Sc$_{4}$AuC$_{2}$Bi in P$\bar{6}$m2 was studied in DFT (r2SCAN), where its per-atom electron population of the occupied Sc(3d) states equals 1.8, its per-atom electron population of the occupied Au(5d) states equals 9.7, its occupied Au 5d band centre relative to E$_{F}$ equals -5.04 eV, its per-atom electron population of the occupied C(2p) states equals 3.5, its occupied C 2p band centre relative to E$_{F}$ equals -2.30 eV and its per-atom electron population of the occupied Bi(6s) states equals 1.8.

Within r2SCAN+rVV10, RbHgGeSe$_{3}$ in C2/m is found to have a per-atom electron population of the occupied Rb(4p) states of 6.0, a mean energy of the filled rubidium 4p states measured from the valence band edge of -10.70 eV, a per-atom electron population of the occupied Hg(5d) states of 9.9, a mean energy of the filled mercury 5d states measured from the valence band edge of -7.19 eV, a per-atom electron population of the occupied Ge(4s) states of 1.3 and a mean energy of the filled germanium 4s states measured from the valence band edge of -9.28 eV.

Ba$_{2}$Ag$_{2}$Au in C2/m was studied in DFT (r2SCAN), where its per-atom electron population of the occupied Ba(5p) states equals 6.0, its occupied Ba 5p band centre relative to E$_{F}$ equals -14.29 eV, its per-atom electron population of the occupied Ag(4d) states equals 9.9, its occupied Ag 4d band centre relative to E$_{F}$ equals -4.91 eV, its per-atom electron population of the occupied Au(5d) states equals 9.8 and its occupied Au 5d band centre relative to E$_{F}$ equals -4.51 eV.

Within r2SCAN+U, Sr2CoHfO6 in P4/mmm is found to have a per-atom electron population of the occupied Co(3d) states of 6.7, an occupied Co 3d band centre relative to E$_{F}$ of -5.45 eV, a per-atom electron population of the occupied Hf(5d) states of 1.8, an occupied Hf 5d band centre relative to E$_{F}$ of -3.81 eV, a per-atom electron population of the occupied O(2p) states of 5.1 and an occupied O 2p band centre relative to E$_{F}$ of -2.61 eV.

La$_{5}$Ag$_{2}$Ga$_{2}$ in Cmce was studied in DFT (r2SCAN), where its per-atom electron population of the occupied La(5d) states equals 2.1, its occupied La 5d band centre relative to E$_{F}$ equals -1.38 eV, its per-atom electron population of the occupied La(4f) states equals 0.1, its occupied La 4f band centre relative to E$_{F}$ equals -1.13 eV, its per-atom electron population of the occupied Ag(4d) states equals 9.7 and its occupied Ag 4d band centre relative to E$_{F}$ equals -5.12 eV.

Within DFT (r2SCAN), CeCm$_{5}$N$_{6}$ in C2/m is found to have a per-atom electron population of the occupied Ce(5d) states of 1.7, an occupied Ce 5d band centre relative to E$_{F}$ of -3.06 eV, a per-atom electron population of the occupied Ce(4f) states of 0.9, an occupied Ce 4f band centre relative to E$_{F}$ of -1.65 eV, a number of electrons in occupied 6d states per curium atom of 1.5 and a band center ε_6d − E$_{F}$ of occupied Cm states of -2.92 eV.

Within r2SCAN+U, CsK$_{2}$Cu$_{2}$F$_{7}$ in I4/mmm is found to have a per-atom electron population of the occupied Cs(5p) states of 5.9, a mean energy of the filled cesium 5p states measured from the valence band edge of -5.51 eV, a per-atom electron population of the occupied K(3p) states of 6.0, a mean energy of the filled potassium 3p states measured from the valence band edge of -11.33 eV, a per-atom electron population of the occupied Cu(3d) states of 9.1 and a mean energy of the filled copper 3d states measured from the valence band edge of -3.55 eV.

Y2In3Si in Pmm2 was studied in DFT (r2SCAN), where its per-atom electron population of the occupied Y(4d) states equals 2.2, its occupied Y 4d band centre relative to E$_{F}$ equals -2.12 eV, its per-atom electron population of the occupied In(5s) states equals 1.0, its occupied In 5s band centre relative to E$_{F}$ equals -6.78 eV, its per-atom electron population of the occupied In(5p) states equals 2.2 and its occupied In 5p band centre relative to E$_{F}$ equals -3.24 eV.

Within DFT (r2SCAN), MgAg$_{5}$ in C2/m is found to have a per-atom electron population of the occupied Ag(4d) states of 9.9 and an occupied Ag 4d band centre relative to E$_{F}$ of -4.95 eV.

La6Zn2C in P21/c was studied in DFT (r2SCAN), where its per-atom electron population of the occupied La(5d) states equals 2.3, its occupied La 5d band centre relative to E$_{F}$ equals -1.30 eV, its per-atom electron population of the occupied La(4f) states equals 0.1, its occupied La 4f band centre relative to E$_{F}$ equals -1.14 eV, its per-atom electron population of the occupied Zn(3d) states equals 9.9 and its occupied Zn 3d band centre relative to E$_{F}$ equals -7.13 eV.

Nd$_{3}$ReO$_{7}$ in Cmcm was studied in DFT (r2SCAN), where its per-atom electron population of the occupied Nd(5d) states equals 1.2, its mean energy of the filled neodymium 5d states measured from the valence band edge equals -4.40 eV, its per-atom electron population of the occupied Re(5d) states equals 4.3, its mean energy of the filled rhenium 5d states measured from the valence band edge equals -4.73 eV, its per-atom electron population of the occupied O(2p) states equals 4.9 and its mean energy of the filled oxygen 2p states measured from the valence band edge equals -4.06 eV.

Ti3VIn2C2 in P3m1 was studied in DFT (r2SCAN), where its per-atom electron population of the occupied In(5p) states equals 2.3, its occupied In 5p band centre relative to E$_{F}$ equals -3.09 eV, its per-atom electron population of the occupied C(2p) states equals 3.4 and its occupied C 2p band centre relative to E$_{F}$ equals -3.83 eV.

C$_{14}$H$_{15}$NO in P$\bar{1}$ was studied in r2SCAN+rVV10, where its per-atom electron population of the occupied C(2p) states equals 2.8, its mean energy of the filled carbon 2p states measured from the valence band edge equals -5.08 eV, its per-atom electron population of the occupied H(1s) states equals 0.7, its mean energy of the filled hydrogen 1s states measured from the valence band edge equals -5.73 eV, its per-atom electron population of the occupied O(2p) states equals 4.0 and its mean energy of the filled oxygen 2p states measured from the valence band edge equals -5.35 eV.

BaRhZn$_{2}$In in P4/mmm was studied in DFT (r2SCAN), where its per-atom electron population of the occupied Ba(5p) states equals 6.0, its occupied Ba 5p band centre relative to E$_{F}$ equals -14.29 eV, its per-atom electron population of the occupied Rh(4d) states equals 8.7, its occupied Rh 4d band centre relative to E$_{F}$ equals -2.60 eV, its per-atom electron population of the occupied Zn(3d) states equals 10 and its occupied Zn 3d band centre relative to E$_{F}$ equals -7.10 eV.

KSnSe$_{3}$ in P$\bar{1}$ was studied in r2SCAN+rVV10, where its per-atom electron population of the occupied K(3p) states equals 6.0, its mean energy of the filled potassium 3p states measured from the valence band edge equals -13.65 eV, its per-atom electron population of the occupied Sn(5s) states equals 1.2, its mean energy of the filled tin 5s states measured from the valence band edge equals -7.81 eV, its per-atom electron population of the occupied Sn(5p) states equals 2.1 and its per-atom electron population of the occupied Se(4p) states equals 4.6.

Within DFT (r2SCAN), YbAg3Al2 in Cmmm is found to have a per-atom electron population of the occupied Yb(5d) states of 1.9, an occupied Yb 5d band centre relative to E$_{F}$ of -3.04 eV, a per-atom electron population of the occupied Yb(4f) states of 13.7, an occupied Yb 4f band centre relative to E$_{F}$ of -0.24 eV, a per-atom electron population of the occupied Ag(4d) states of 9.7 and an occupied Ag 4d band centre relative to E$_{F}$ of -5.51 eV.

Cs$_{2}$TlTeSe in P2$_{1}$/m was studied in r2SCAN+rVV10, where its per-atom electron population of the occupied Cs(5p) states equals 6.0, its occupied Cs 5p band centre relative to E$_{F}$ equals -8.99 eV, its per-atom electron population of the occupied Tl(6s) states equals 1.6, its occupied Tl 6s band centre relative to E$_{F}$ equals -5.81 eV, its per-atom electron population of the occupied Tl(6p) states equals 1.6 and its per-atom electron population of the occupied Te(5s) states equals 1.8.

Within r2SCAN+rVV10, C$_{10}$H$_{13}$Cl$_{3}$N$_{4}$Ni in Cc is found to have a per-atom electron population of the occupied H(1s) states of 0.6, a mean energy of the filled hydrogen 1s states measured from the valence band edge of -6.78 eV, a per-atom electron population of the occupied Cl(3p) states of 5.6 and a mean energy of the filled chlorine 3p states measured from the valence band edge of -2.28 eV.

Within DFT (r2SCAN), ScTa$_{2}$Al$_{4}$ in I4/mmm is found to have a per-atom electron population of the occupied Sc(3d) states of 1.8, an occupied Sc 3d band centre relative to E$_{F}$ of -1.49 eV, a per-atom electron population of the occupied Ta(5d) states of 4.2, an occupied Ta 5d band centre relative to E$_{F}$ of -2.03 eV, a per-atom electron population of the occupied Al(3p) states of 2.3 and an occupied Al 3p band centre relative to E$_{F}$ of -3.05 eV.

ZrNiPdZn in F$\bar{4}$3m was studied in DFT (r2SCAN), where its per-atom electron population of the occupied Zr(4d) states equals 3.2, its occupied Zr 4d band centre relative to E$_{F}$ equals -2.74 eV, its per-atom electron population of the occupied Ni(3d) states equals 8.9, its occupied Ni 3d band centre relative to E$_{F}$ equals -1.88 eV, its per-atom electron population of the occupied Pd(4d) states equals 9.3 and its occupied Pd 4d band centre relative to E$_{F}$ equals -3.89 eV.

ScZnInGa in Pmmm was studied in DFT (r2SCAN), where its per-atom electron population of the occupied In(5p) states equals 2.4, its occupied In 5p band centre relative to E$_{F}$ equals -3.50 eV, its per-atom electron population of the occupied Ga(4s) states equals 1.2, its occupied Ga 4s band centre relative to E$_{F}$ equals -6.32 eV, its per-atom electron population of the occupied Ga(4p) states equals 2.5 and its occupied Ga 4p band centre relative to E$_{F}$ equals -3.09 eV.

Rb$_{2}$Tl$_{2}$GeO$_{4}$ in P2$_{1}$/m was studied in r2SCAN+rVV10, where its per-atom electron population of the occupied Rb(4p) states equals 5.9, its mean energy of the filled rubidium 4p states measured from the valence band edge equals -10.03 eV, its per-atom electron population of the occupied Tl(6s) states equals 1.6, its mean energy of the filled thallium 6s states measured from the valence band edge equals -4.02 eV, its per-atom electron population of the occupied Tl(6p) states equals 0.9 and its mean energy of the filled thallium 6p states measured from the valence band edge equals -2.89 eV.

LiAlCr$_{4}$S$_{8}$ in F$\bar{4}$3m was studied in DFT (r2SCAN), where its per-atom electron population of the occupied Al(3p) states equals 1.5, its per-atom electron population of the occupied Cr(3d) states equals 4.7, its mean energy of the filled chromium 3d states measured from the valence band edge equals -1.84 eV, its per-atom electron population of the occupied S(3p) states equals 4.8 and its mean energy of the filled sulfur 3p states measured from the valence band edge equals -2.71 eV.

Sr$_{2}$V$_{2}$OF$_{10}$ in Cmce was studied in r2SCAN+U, where its per-atom electron population of the occupied V(3d) states equals 2.8, its occupied V 3d band centre relative to E$_{F}$ equals -4.20 eV, its per-atom electron population of the occupied O(2p) states equals 4.4, its occupied O 2p band centre relative to E$_{F}$ equals -3.70 eV, its per-atom electron population of the occupied F(2p) states equals 5.6 and its occupied F 2p band centre relative to E$_{F}$ equals -4.94 eV.